{"compound": "MgYSn2", "space_group": "I-42m, No. 121", "system": "neutral Mg vacancy, 32-atom supercell", "method": "GGA-PBEsol", "electronic DOS in a window of about ±0.4 eV centered on the Fermi energy [states/eV per atom]": 0.361}
{"compound": "Ag2MgF4", "space_group": "Cmmm, No. 65", "method": "r²SCAN", "electron DOS effective mass [mₑ]": 0.55, "NC (300 K) [cm⁻³]": 1e+19, "E_CB2 − E_CB1 [eV]": 3.85, "effective mass (holes) [mₑ]": 5.4, "valence-band density-of-states effective mass [mₑ]": 13, "effective density of states in the valence band at 300 K [cm⁻³]": 1.2e+21}
{"compound": "La2CoCrO6", "space_group": "R-3", "method": "HSE", "computed band gap Eg [eV]": 3.01}
{"compound": "Sc3RhPd2Sn3", "space_group": "P-62m, No. 189", "method": "r²SCAN", "interband part of Im ε(ω) at a photon energy of 3 eV": 19, "interband part of Im ε(ω) at a photon energy of 5 eV": 8.9}
{"compound": "Lu4Os7Ge6", "space_group": "Im-3m", "method": "r²SCAN", "unscreened plasma frequency [eV]": 2.50, "square root of the mean-square Fermi velocity [×10⁵ m/s]": 2.08, "bulk resistivity × electron mean free path [×10⁻¹⁶ Ω m²]": 18.9, "transport spin polarisation [%]": -11}
{"compound": "FePt6Zn", "space_group": "P4/mmm", "method": "GGA-PBEsol", "atomic volume [Å³ per atom]": 14.4}
{"compound": "Cs4ScPu3S8", "space_group": "R-3m, No. 166", "method": "r2SCAN+rVV10", "enthalpy of formation [eV per atom]": -1.96}
{"compound": "amorphous bismuth tantalum zirconium oxide (Bi0.5Ta0.35Zr0.15O1.925)", "method": "r2SCAN with HSE06's shift", "remark": "a learned potential made the glass", "computed band gap energy by the Tauc method [eV]": 3.99, "refractive index at a wavelength of 633 nm": 2.259}
{"compound": "Sc3Ga", "space_group": "I4/mmm, No. 139", "method": "r²SCAN", "ρλ along the c-axis [10⁻¹⁶ Ω m²]": 45.09}
{"compound": "Cs3NaMn2Cl9", "space_group": "P-3m1, No. 164", "method": "r2SCAN+U+rVV10", "5p-projected electron count per Cs site in the occupied bands": 6.0, "barycentre of the filled part of the Cs 5p band referenced to the Fermi energy [eV]": -6.58, "3d-projected electron count per Mn site in the occupied bands": 5.1, "barycentre of the filled part of the Mn 3d band referenced to the Fermi energy [eV]": -3.65, "3p-projected electron count per Cl site in the occupied bands": 5.7, "barycentre of the filled part of the Cl 3p band referenced to the Fermi energy [eV]": -2.17}
{"compound": "Pd5SnTe2", "space_group": "I4/mmm", "method": "OFR2", "electronic DOS in a window of about ±0.2 eV centered on the Fermi energy [states/eV per atom]": 0.368}
{"compound": "Rb2Li2PuSe4", "space_group": "C2/m, No. 12", "method": "r2SCAN+rVV10", "magnitude of ms(Pu) with SOC [Bohr magnetons]": 4.00}
{"compound": "Cu2O", "space_group": "Pn-3m, No. 224", "system": "complex of a Cl substitutional on O and the O vacancy", "method": "HSE", "remark": "the host may rearrange around Cl_O(-1)", "pairing energy (positive if bound) for (Cl_O-V_O)′ formed from Cl_O′ + V_O^× [eV]": 0.31}
{"compound": "HfTa", "space_group": "Pm-3m, No. 221", "system": "-2.25% biaxial (001) strain at constant perpendicular cell length", "method": "LDA", "remark": "without LO-TO splitting", "ω_max(Γ) [1/cm]": 162}
{"compound": "HfZrGe2", "space_group": "Pmc2_1, No. 26", "system": "2/2 SL", "method": "GGA-PBEsol", "electronic DOS in a window of about ±0.4 eV centered on the Fermi energy [states/eV per atom]": 0.295}
{"compound": "VNi6Sn", "space_group": "P4/mmm, No. 123", "method": "r²SCAN", "C11 [GPa]": 301, "C12 [GPa]": 160, "C13 [GPa]": 166, "C33 [GPa]": 284, "C44 [GPa]": 113, "C66 [GPa]": 129}
{"compound": "Ru5Cu3", "space_group": "P-6m2", "method": "r2SCAN-L", "computed band gap Eg [eV]": 0.00}
{"compound": "SrPt2Sb2", "space_group": "I4/mmm, No. 139", "method": "r²SCAN", "real permittivity ε′ at 633 nm": 7.5, "imaginary part of the dielectric function at 633 nm": 19}
{"compound": "film of TaC (100) on ZrSe2 (0001)", "method": "r2SCAN+rVV10", "remark": "this method failed a lab check: work of separation", "interface separation energy [J/m2]": 0.941}
{"compound": "PtGeO4", "space_group": "C2/m, No. 12", "system": "n-type carriers", "method": "HSE06 + SOC", "thermopower at 300 K for a doping level of 1e+18 cm⁻³ [μV/K]": -481, "thermopower at 300 K for a doping level of 1e+19 cm⁻³ [μV/K]": -286, "thermopower at 300 K for a doping level of 1e+20 cm⁻³ [μV/K]": -115, "thermopower at 300 K for a doping level of 1e+21 cm⁻³ [μV/K]": -45}
{"compound": "BaNi2In2", "space_group": "C2/m, No. 12", "method": "r²SCAN", "optical reflectivity R at 450 nm [%]": 46, "optical reflectivity R at 550 nm [%]": 55, "optical reflectivity R at 633 nm [%]": 58, "optical reflectivity R at 650 nm [%]": 58}
{"compound": "K3Si(NO3)F6", "space_group": "P6_3/mmc, No. 194", "method": "r²SCAN", "bulk modulus B [GPa]": 26}
{"compound": "Pr5Si2O8(SeO3)3F", "space_group": "P-1, No. 2", "system": "F-on-O antisite, 2i site at (0.35, 0.69, 0.32), under the growth conditions most favorable for the defect", "method": "r2SCAN with HSE06 band edges", "remark": "further charges may be stable", "E_form at the VBM (q = +1) [eV]": -1.48}
{"compound": "AlB2-type UB2", "method": "vdW-DF3-opt2", "net spin moment [μB per atom]": 0.00}